Simulation summary

Formula & Space group & Method & Number of electrons in occupied 4p states per Rb atom & DOS-weighted average of E − E_VBM over occupied Rb 4p states [eV] & Number of electrons in occupied 6d states per U atom & Number of electrons in occupied 5f states per U atom & DOS-weighted average of E − E_VBM over occupied U 5f states [eV] & Number of electrons in occupied 3p states per S atom \\
\hline
Rb2Sr2US6 & C2/m & r²SCAN+rVV10 & 6.0 & -10.02 & 2.9 & 2.7 & -0.93 & 4.9 \\